First-principles data

LiTl in Pm-3m was studied in PET-OMAD-S (machine-learned potential), where its unit-cell volume equals 39.86 Å³, its number of atoms in the cell equals 2 and its volume per atom equals 19.93 Å³.